Q: What does r2SCAN shifted to the HSE06 gap + SOC give for RbIF₂ (space group R3̄m, #166)?
A: The onset of direct absorption at 1 per μm is 5.80 eV, the calculated onset above band gap is 2.58 eV, the onset of direct absorption at 10 per μm is 6.56 eV, the direct absorption at 589 nm is 0.00 per μm and the efficiency of an ideal solar cell 0.5 μm thick by direct absorption is 0.1 %.

Q: What does r2SCAN shifted to the HSE06 gap give for NaY(BH₄)₄ (space group Cmcm, #63)?
A: The onset of direct absorption at 1 per μm is 7.25 eV, the calculated onset above band gap is 0.19 eV, the onset of direct absorption at 10 per μm is 7.46 eV, the direct absorption at 589 nm is 0.00 per μm and the efficiency of an ideal solar cell 0.5 μm thick by direct absorption is 0.0 %.

Q: What does r2SCAN shifted to the HSE06 gap give for Ac3BiSn4O14 (space group R-3m)?
A: The onset of direct absorption at 1 per μm is 4.70 eV, the calculated onset above band gap is 0.59 eV, the onset of direct absorption at 10 per μm is 5.02 eV, the direct absorption at 589 nm is 0.00 per μm and the efficiency of an ideal solar cell 0.5 μm thick by direct absorption is 0.0 %.

Task: estimate the r2SCAN+rVV10 shifted to the HSE06 gap result for C11H15N3O3 (space group P-1).
Answer: onset of direct absorption at 1 per μm 3.87 eV, calculated onset above band gap 0.08 eV, onset of direct absorption at 10 per μm 4.10 eV, direct absorption at 589 nm 0.00 per μm and efficiency of an ideal solar cell 0.5 μm thick by direct absorption 0.2 %

Q: What does r2SCAN+U shifted to the HSE06 gap give for SrMgV(PO₄)₂ (space group P1̄, #2)?
A: The onset of direct absorption at 1 per μm is 5.37 eV, the calculated onset above band gap is 1.61 eV, the onset of direct absorption at 10 per μm is 5.62 eV, the direct absorption at 589 nm is 0.00 per μm and the efficiency of an ideal solar cell 0.5 μm thick by direct absorption is 0.0 %.

Task: estimate the r2SCAN+U shifted to the HSE06 gap result for Li₂CeYF₈ (space group I4̄, #82).
Answer: onset of direct absorption at 1 per μm 6.94 eV, calculated onset above band gap 2.07 eV, onset of direct absorption at 10 per μm 6.99 eV, direct absorption at 589 nm 0.00 per μm and efficiency of an ideal solar cell 0.5 μm thick by direct absorption 0.0 %

Q: What does r2SCAN+rVV10 shifted to the HSE06 gap give for Cs₄HfS₄ (space group I4̄2m, #121)?
A: The onset of direct absorption at 1 per μm is 4.07 eV, the calculated onset above band gap is 0.03 eV, the onset of direct absorption at 10 per μm is 4.53 eV, the direct absorption at 589 nm is 0.00 per μm and the efficiency of an ideal solar cell 0.5 μm thick by direct absorption is 0.0 %.

Q: What does r2SCAN shifted to the HSE06 gap give for K₃Mo₂O₇Br (space group P6₃/mmc, #194)?
A: The onset of direct absorption at 1 per μm is 4.47 eV, the calculated onset above band gap is 0.14 eV, the onset of direct absorption at 10 per μm is 5.37 eV, the direct absorption at 589 nm is 0.00 per μm and the efficiency of an ideal solar cell 0.5 μm thick by direct absorption is 0.0 %.

Task: estimate the r2SCAN+U+rVV10 shifted to the HSE06 gap result for KMnSnCl₅ (space group C2/c, #15).
Answer: onset of direct absorption at 1 per μm 4.01 eV, calculated onset above band gap 0.13 eV, onset of direct absorption at 10 per μm 4.20 eV, direct absorption at 589 nm 0.00 per μm and efficiency of an ideal solar cell 0.5 μm thick by direct absorption 0.0 %

Q: What does r2SCAN+rVV10 shifted to the HSE06 gap give for CsGdSeS (space group P6̄m2, #187)?
A: The onset of direct absorption at 1 per μm is 3.28 eV, the calculated onset above band gap is 0.49 eV, the onset of direct absorption at 10 per μm is 3.47 eV, the direct absorption at 589 nm is 0.00 per μm and the efficiency of an ideal solar cell 0.5 μm thick by direct absorption is 3.2 %.

Task: estimate the r2SCAN shifted to the HSE06 gap result for YIn(AsO₄)₂ (space group I4̄m2, #119).
Answer: onset of direct absorption at 1 per μm 5.03 eV, calculated onset above band gap 0.52 eV, onset of direct absorption at 10 per μm 5.72 eV, direct absorption at 589 nm 0.00 per μm and efficiency of an ideal solar cell 0.5 μm thick by direct absorption 0.0 %

Task: estimate the r2SCAN+rVV10 shifted to the HSE06 gap result for C₄H₄CuN₄O₆ (space group Pmna, #53).
Answer: onset of direct absorption at 1 per μm 3.82 eV, calculated onset above band gap 0.04 eV, onset of direct absorption at 10 per μm 3.87 eV, direct absorption at 589 nm 0.00 per μm and efficiency of an ideal solar cell 0.5 μm thick by direct absorption 0.2 %

Task: estimate the r2SCAN shifted to the HSE06 gap result for α′H-Ca2SiO4 (space group Pnma).
Answer: onset of direct absorption at 1 per μm 6.71 eV, calculated onset above band gap 0.52 eV, onset of direct absorption at 10 per μm 7.40 eV, direct absorption at 589 nm 0.00 per μm and efficiency of an ideal solar cell 0.5 μm thick by direct absorption 0.0 %

Task: estimate the r2SCAN shifted to the HSE06 gap result for Sr4Sn3O10 (space group I4/mmm).
Answer: onset of direct absorption at 1 per μm 4.32 eV, calculated onset above band gap 0.71 eV, onset of direct absorption at 10 per μm 5.80 eV, direct absorption at 589 nm 0.00 per μm and efficiency of an ideal solar cell 0.5 μm thick by direct absorption 0.0 %

Q: What does r2SCAN shifted to the HSE06 gap give for Rb₂H₂Cl₃F (space group Fmm2, #42)?
A: The onset of direct absorption at 1 per μm is 6.44 eV, the calculated onset above band gap is 0.28 eV, the onset of direct absorption at 10 per μm is 7.54 eV, the direct absorption at 589 nm is 0.00 per μm and the efficiency of an ideal solar cell 0.5 μm thick by direct absorption is 0.0 %.

Task: estimate the r2SCAN+rVV10 shifted to the HSE06 gap result for C₃H₆CdO₆ (space group C2/c, #15).
Answer: onset of direct absorption at 1 per μm 6.22 eV, calculated onset above band gap 0.19 eV, onset of direct absorption at 10 per μm 6.81 eV, direct absorption at 589 nm 0.00 per μm and efficiency of an ideal solar cell 0.5 μm thick by direct absorption 0.0 %

Q: What does r2SCAN shifted to the HSE06 gap give for Ca₃ScRhO₆ (space group R3̄c, #167)?
A: The onset of direct absorption at 1 per μm is 4.41 eV, the calculated onset above band gap is 0.15 eV, the onset of direct absorption at 10 per μm is 4.58 eV, the direct absorption at 589 nm is 0.00 per μm and the efficiency of an ideal solar cell 0.5 μm thick by direct absorption is 0.0 %.

Q: What does r2SCAN shifted to the HSE06 gap give for NH₄ZrSnF₇ (space group Pmna, #53)?
A: The onset of direct absorption at 1 per μm is 5.43 eV, the calculated onset above band gap is 0.21 eV, the onset of direct absorption at 10 per μm is 5.96 eV, the direct absorption at 589 nm is 0.00 per μm and the efficiency of an ideal solar cell 0.5 μm thick by direct absorption is 0.0 %.

Task: estimate the r2SCAN shifted to the HSE06 gap result for Ca3MgSi2O8 (space group P21/c).
Answer: onset of direct absorption at 1 per μm 7.24 eV, calculated onset above band gap 0.43 eV, onset of direct absorption at 10 per μm 7.80 eV, direct absorption at 589 nm 0.00 per μm and efficiency of an ideal solar cell 0.5 μm thick by direct absorption 0.0 %

Q: What does r2SCAN+rVV10 shifted to the HSE06 gap give for Rb₃SrMg₂Cl₉ (space group P3̄m1, #164)?
A: The onset of direct absorption at 1 per μm is 6.68 eV, the calculated onset above band gap is 0.39 eV, the onset of direct absorption at 10 per μm is 7.38 eV, the direct absorption at 589 nm is 0.00 per μm and the efficiency of an ideal solar cell 0.5 μm thick by direct absorption is 0.0 %.

Task: estimate the r2SCAN+rVV10 shifted to the HSE06 gap result for C₉H₈N₂O (space group P1̄, #2).
Answer: onset of direct absorption at 1 per μm 3.40 eV, calculated onset above band gap 0.07 eV, onset of direct absorption at 10 per μm 3.49 eV, direct absorption at 589 nm 0.00 per μm and efficiency of an ideal solar cell 0.5 μm thick by direct absorption 1.7 %

Q: What does r2SCAN shifted to the HSE06 gap give for BiRh(SeO₃)₃ (space group P2₁2₁2₁, #19)?
A: The onset of direct absorption at 1 per μm is 3.64 eV, the calculated onset above band gap is 0.29 eV, the onset of direct absorption at 10 per μm is 4.69 eV, the direct absorption at 589 nm is 0.00 per μm and the efficiency of an ideal solar cell 0.5 μm thick by direct absorption is 0.8 %.

Q: What does r2SCAN shifted to the HSE06 gap give for Er₅O₄(SeO₃)₂Cl₃ (space group C2/m, #12) (remark: 4f levels left out)?
A: The onset of direct absorption at 1 per μm is 5.75 eV, the calculated onset above band gap is 0.34 eV, the onset of direct absorption at 10 per μm is 5.92 eV, the direct absorption at 589 nm is 0.00 per μm and the efficiency of an ideal solar cell 0.5 μm thick by direct absorption is 0.0 %.

Q: What does r2SCAN shifted to the HSE06 gap + SOC give for NaPbB₅O₉ (space group P2₁/c, #14)?
A: The onset of direct absorption at 1 per μm is 5.54 eV, the calculated onset above band gap is 0.03 eV, the onset of direct absorption at 10 per μm is 5.66 eV, the direct absorption at 589 nm is 0.00 per μm and the efficiency of an ideal solar cell 0.5 μm thick by direct absorption is 0.0 %.

Task: estimate the r2SCAN+rVV10 shifted to the HSE06 gap result for C₆HOF₅ (space group P2₁/c, #14).
Answer: onset of direct absorption at 1 per μm 5.66 eV, calculated onset above band gap 1.21 eV, onset of direct absorption at 10 per μm 5.70 eV, direct absorption at 589 nm 0.00 per μm and efficiency of an ideal solar cell 0.5 μm thick by direct absorption 0.0 %

Q: What does r2SCAN shifted to the HSE06 gap give for LaCdB₅O₁₀ (space group P2₁/c, #14)?
A: The onset of direct absorption at 1 per μm is 6.70 eV, the calculated onset above band gap is 0.22 eV, the onset of direct absorption at 10 per μm is 7.15 eV, the direct absorption at 589 nm is 0.00 per μm and the efficiency of an ideal solar cell 0.5 μm thick by direct absorption is 0.0 %.

Task: estimate the r2SCAN+rVV10 shifted to the HSE06 gap result for C6H5Ag2BrO5S (space group P21/c).
Answer: onset of direct absorption at 1 per μm 3.66 eV, calculated onset above band gap 0.12 eV, onset of direct absorption at 10 per μm 3.94 eV, direct absorption at 589 nm 0.00 per μm and efficiency of an ideal solar cell 0.5 μm thick by direct absorption 0.7 %

Q: What does r2SCAN shifted to the HSE06 gap give for Ac₂HgO₄ (space group C2/m, #12)?
A: The onset of direct absorption at 1 per μm is 4.07 eV, the calculated onset above band gap is 0.52 eV, the onset of direct absorption at 10 per μm is 4.55 eV, the direct absorption at 589 nm is 0.00 per μm and the efficiency of an ideal solar cell 0.5 μm thick by direct absorption is 0.1 %.

Q: What does r2SCAN shifted to the HSE06 gap give for K₂SrHfH₈ (space group I4̄, #82)?
A: The onset of direct absorption at 1 per μm is 3.40 eV, the calculated onset above band gap is 0.13 eV, the onset of direct absorption at 10 per μm is 4.23 eV, the direct absorption at 589 nm is 0.00 per μm and the efficiency of an ideal solar cell 0.5 μm thick by direct absorption is 1.6 %.

Q: What does r2SCAN+rVV10 shifted to the HSE06 gap give for C₇H₅N₃O₂ (space group P1̄, #2)?
A: The onset of direct absorption at 1 per μm is 3.52 eV, the calculated onset above band gap is 0.07 eV, the onset of direct absorption at 10 per μm is 3.69 eV, the direct absorption at 589 nm is 0.00 per μm and the efficiency of an ideal solar cell 0.5 μm thick by direct absorption is 1.2 %.

Q: What does r2SCAN shifted to the HSE06 gap give for Ba₅Sb₂O₁₀ (space group Cmc2₁, #36)?
A: The onset of direct absorption at 1 per μm is 4.69 eV, the calculated onset above band gap is 0.33 eV, the onset of direct absorption at 10 per μm is 5.47 eV, the direct absorption at 589 nm is 0.00 per μm and the efficiency of an ideal solar cell 0.5 μm thick by direct absorption is 0.0 %.

Task: estimate the r2SCAN+rVV10 shifted to the HSE06 gap result for C₁₂H₁₁CdN₅O₆ (space group P1̄, #2).
Answer: onset of direct absorption at 1 per μm 4.49 eV, calculated onset above band gap 0.02 eV, onset of direct absorption at 10 per μm 5.19 eV, direct absorption at 589 nm 0.00 per μm and efficiency of an ideal solar cell 0.5 μm thick by direct absorption 0.0 %